Computed values

At the DFT-r2SCAN level, Ti6O [P-31m] shows an E_hull of 12 meV atom⁻¹, an E_coh of 5.30 eV/atom, an electronic density of states at the Fermi level N(E_F) of 0.62 per eV per atom, a bare Sommerfeld coefficient of 10.29 mJ/(mol K²) and a density of 4.72 g/cm3.
At the DFT-r2SCAN level, Ti2W [P-3m1] shows an E_hull of 46 meV atom⁻¹, an E_coh of 5.77 eV/atom, an electronic density of states at the Fermi level N(E_F) of 1.02 per eV per atom, a bare Sommerfeld coefficient of 7.23 mJ/(mol K²), a density of 9.47 g/cm3 and a DFT+SOC formation energy of 0.021 eV/atom.
At the DFT-r2SCAN level, InCrSeF2 [P4/mmm] shows an E_hull of 157 meV atom⁻¹, an E_coh of 3.81 eV/atom, an electronic density of states at the Fermi level N(E_F) of 0.29 per eV per atom, a bare Sommerfeld coefficient of 3.45 mJ/(mol K²) and a density of 5.32 g/cm3.
At the a learned potential, harmonic, at constant volume, without any electrons' part, on a structure that the potential relaxed and DFT didn't level, Ba6Ga2O8(O2) [I4/m] shows a harmonic heat capacity at 298 K by a learned potential of 382 J/(mol K).